DFT results

Task: estimate the r²SCAN result for ordered Hf$_{0.2}$Zr$_{0.8}$ (space group Immm, orthorhombic).
Answer: lowest optical phonon at the zone centre (negative if imaginary) 70.99 cm⁻¹

Q: What does r²SCAN give for Nb$_5$Zn (space group P$\bar{6}$2m, hexagonal)?
A: The lowest optical phonon at the zone centre (negative if imaginary) is -91.06 cm⁻¹.

Task: estimate the r²SCAN result for inverse perovskite InNSc$_3$ (ε_[110] = -1.2%, uniaxial).
Answer: lowest optical phonon at the zone centre (negative if imaginary) 152.7 cm⁻¹

Task: estimate the PET-OMat-S (machine-learned potential) result for Ta3Sn (space group Cmcm).
Answer: lowest optical phonon at the zone centre (negative if imaginary) -71.98 cm⁻¹

Task: estimate the HSE result for hexagonal SnTi$_3$.
Answer: lowest optical phonon at the zone centre (negative if imaginary) 89.85 cm⁻¹

Task: estimate the MACE-MPA-0+D3(BJ) (machine-learned potential) result for Cu2CdGeTe4 (space group I-42m) (at 1.5 GPa).
Answer: lowest optical phonon at the zone centre (negative if imaginary) 34.54 cm⁻¹

Q: What does r²SCAN give for SZn (space group P6$_3$mc, hexagonal)?
A: The lowest optical phonon at the zone centre (negative if imaginary) is 20.39 cm⁻¹, the mean electronic relative permittivity is 5.425, the long-wavelength refractive index (mean over directions) is 2.329 and the birefringence (extraordinary less ordinary index) is 0.003.
Experiment gives SZn (SZn type) an electronic permittivity of 5.07. Experiment gives SZn (phase not stated) a refractive index of 2.4 (at 532 nm). Experiment gives SZn (wurtzite, P63mc) a size of the birefringence of 0.004 (single crystal, at 1400 nm).

Task: estimate the AM05 result for LiPSr (space group P$\bar{6}$m2, hexagonal).
Answer: lowest optical phonon at the zone centre (negative if imaginary) 129.2 cm⁻¹

Q: What does r²SCAN give for H$_6$MnNa$_3$ (space group R$\bar{3}$, rhombohedral)?
A: The lowest optical phonon at the zone centre (negative if imaginary) is -46.48 cm⁻¹.

Task: estimate the GGA-PBEsol result for AsB$_2$Sb (space group R3m, rhombohedral) (lattice parameters set to B$_2$PSb values).
Answer: lowest optical phonon at the zone centre (negative if imaginary) 79.05 cm⁻¹

Task: estimate the PET-MAD-S 1.6 (machine-learned potential) result for O$_6$PbSc$_2$Sn (space group R$\bar{3}$, rhombohedral).
Answer: lowest optical phonon at the zone centre (negative if imaginary) 38.17 cm⁻¹, mean lattice thermal conductivity at 300 K 1.982 W/(m K), lattice thermal conductivity across the c axis at 300 K 2.090 W/(m K), lattice thermal conductivity along the c axis at 300 K 1.764 W/(m K) and mean lattice thermal conductivity at 300 K with a single isotope of each element 1.983 W/(m K)

Q: What does r²SCAN give for BaPdSi$_2$Sn (space group I4mm, tetragonal) (shear strain of +1.5% between the [001] and [110] directions)?
A: The lowest optical phonon at the zone centre (negative if imaginary) is 87.11 cm⁻¹.